Simulation summary

| crystal | space group | system | method | formation energy with Fermi level in mid gap [eV] |
|---|---|---|---|---|
| orthorhombic ScAsS₃ | Pnma, No. 62 | Sc_As center, at the defect's most favorable μ limit | r²SCAN+rVV10 with HSE06 band edges | 0.60 |